First-principles data

HSE06+D3 run on CsWOF₅ (Imm2) finished: V/N = 23.5 A^3/atom
LAK run on Li₂CaPbO₄ (I-42m) finished: orientationally averaged effective hole mass (harmonic average) = 3.557 m₀
HSE06 run on Cs2LiAlCl6 (Fm-3m) finished: calculated smallest valence-to-conduction band separation at the same k-point = 5.35 eV, ρ_calc = 3.26 g cm⁻³, ΔE vs. competing phases = 67 meV per atom
r²SCAN run on KHfF₅ (Pnma) finished: static dielectric constant = 5.7